At the r2SCAN+rVV10 level, KHgICl2 in P21/m, #11 shows a mean Bader charge (K) of 0.86 e, a mean Bader charge (Hg) of 0.70 e, a mean Bader charge (I) of -0.34 e and a mean Bader charge (Cl) of -0.61 e.

According to HSE06+D3(BJ), In4Ge4Te3S in Pm has a calculated smallest direct gap of 0.445 eV.

At the r2SCAN level, Sr2LaTaN4 (strontium lanthanum tantalum nitride) in Pmn21, #31 shows an electrons per atom (filled shells, La 5d) of 1.7, a band centre from the valence band top (filled shells, La 5d) of -2.00 eV, an electrons per atom (filled shells, La 4f) of 0.2, a band centre from the valence band top (filled shells, La 4f) of -1.38 eV, an electrons per atom (filled shells, Ta 5d) of 3.1 and a band centre from the valence band top (filled shells, Ta 5d) of -2.49 eV.

According to r2SCAN+rVV10, La2PtS (lanthanum platinum sulfide) in R-3m, #166 has a mean interband ε2 from 800 to 2500 nm of 21.

According to r2SCAN+U, AcCrPuO6 (actinium chromium plutonium oxide) in P-31c, #163 has a volume of 15 Å³/atom.

According to HSE06+SOC, free carriers (electrons) in Cu2ZnSnTe3Se in Cm, #8 has a Seebeck coefficient at 900 K (doping 1e+18 per cm³) of -95 μV/K, a Seebeck coefficient at 900 K (doping 1e+19 per cm³) of -208 μV/K and a Seebeck coefficient at 900 K (doping 1e+20 per cm³) of -142 μV/K.

At the r2SCAN level, Ca4N2F in P4/mmm shows a spin polarisation of the current, negative for the minority spin of -93 %, a lowest plasma frequency of any direction of 0.51 eV, a highest plasma frequency of any direction of 0.75 eV, a resistivity times mean free path of 207.3 10⁻¹⁶ Ω m², a resistivity times mean free path, along the best axis of 172.7 10⁻¹⁶ Ω m² and a resistivity times mean free path, along the worst axis of 346.2 10⁻¹⁶ Ω m².

According to r2SCAN+rVV10, C14H8S4 (DB-TTF) in P-1, #2 has a hole mass (at 10° from [1−1−1]) of 3.0 m_e and a hole mass (at 9° from [1−11]) of 11 m_e.

At the r2SCAN+rVV10 level, Cd4MnSe2Te3 in Imm2, #44 (remark: not the ground state) shows a mean electron mass of 0.09 m_e.

According to r2SCAN shifted to the HSE06 gap, Eu3CmV4O16 in C222, #21 has an onset of direct absorption at 1 per μm of 3.08 eV, a calculated onset above band gap of 0.01 eV, an onset of direct absorption at 10 per μm of 3.14 eV, a direct absorption at 589 nm of 0.00 per μm and an efficiency of an ideal solar cell 0.5 μm thick by direct absorption of 3.5 %.

At the r2SCAN level, the (001) surface of Sr6Zn2N in P21/c (ending in half a plane of Sr over 2 Zn) shows a work function of 2.8 eV.

According to PBEsol, Cd4HgSe5 (cadmium mercury selenide) in I-4m2, #119 has an energy of formation of -0.5 eV/atom.

At the PBEsol level, CaIrO3-type magnesium metagermanate (+1% biaxial strain in the (001) plane, other dimensions held) (remark: doubtful) shows a hole mass (harmonic mean over directions) of 1.686 m_e.

At the HSE06 level, RbCaLaBr6 (rubidium calcium lanthanum bromide) in P-31c, #163 shows a calculated band gap of 5.8 eV.

According to HSE06, C6H3N3O9 in P21, #4 has a calculated band gap of 3.3 eV.

According to r2SCAN+rVV10, Ba2MgBiAs in Cmc21 (at 300 K) has a lattice thermal conductivity (a) of 2.8 W/(m K), a lattice thermal conductivity (b) of 1.2 W/(m K) and a lattice thermal conductivity (c) of 1.9 W/(m K).

According to r2SCAN shifted to the HSE06 gap, BaZn(CO3)2 in R-3, #148 has an onset of direct absorption at 1 per μm of 6.37 eV, a calculated onset above band gap of 0.50 eV, an onset of direct absorption at 10 per μm of 7.25 eV, a direct absorption at 589 nm of 0.00 per μm and an efficiency of an ideal solar cell 0.5 μm thick by direct absorption of 0.0 %.

According to r2SCAN, Mg2Hf2Zr in I4/mmm has a unscreened plasma energy of free electrons of 3.76 eV, a least unscreened plasma energy over polarisations of 2.14 eV, a lowest plasmon of 14.65 eV, a plasmonic quality −ε1/ε2 at 633 nm of 0.37, a sunlight absorbed by an opaque piece of 36 % and a daylight through a 10 nm film of 21 %.

At the r2SCAN+rVV10 on a learned potential's paths level, Li diffusion via vacancies in KLiTe (potassium lithium telluride) in P4/nmm, #129 (ion charge: 1, path: the easiest) shows a migration barrier of 0.62 eV.

According to r2SCAN with HSE06 band edges, a N dopant on an O site in MgZn4O5 (magnesium zinc oxide) in P3m1, #156 (site 1b at 1/3 2/3 0.42) has a zero phonon line (hole capture at charge -1) of 1.61 eV.

At the r2SCAN+rVV10 with HSE06 band edges level, P6/mmm ZrB2(11-20) on P-1 HfZrO4(001) [baddeleyite (001)] (remark: this method failed a lab check: a barrier's change between two metals on one substrate) shows an electron barrier of 1.56 eV and a hole barrier of 3.81 eV.

At the optB86b-vdW level, CaLaGaSi in Amm2 shows a volume of 25 Å³/atom.

According to r2SCAN with HSE06 band edges, As in an interstitial position in β-trisilicon tetranitride in P63/m, #176 (remark: further charges may be stable) has a unpaired electrons (charge +3) of 0.00, a unpaired electrons (charge +2) of 1, a unpaired electrons (charge +1) of 0.00, a unpaired electrons (charge 0) of 1, a unpaired electrons (charge -1) of 0.00 and a unpaired electrons (charge -3) of 0.00.

At the r2SCAN level, Sn4PbS2Se3 in Imm2, #44 shows a mean distance from Sn to its 6 nearest neighbours of 3.006 Å.